Calculated properties

[HSE] amorphous Se62Ge38 (remark: a learned potential made the glass): theoretical band gap excluding tail states = 2.070 eV
[r2SCAN+D3] amorphous Te71As23Sb6 (remark: a learned potential made the glass): theoretical band gap excluding tail states = 0.929 eV
[HSE] amorphous Ge17Sb17Te66 (remark: a learned potential made the glass): theoretical band gap excluding tail states = 1.213 eV
[r2SCAN+D3] amorphous Se64.5As24Ga11.5 (remark: a learned potential made the glass): theoretical band gap excluding tail states = 1.57 eV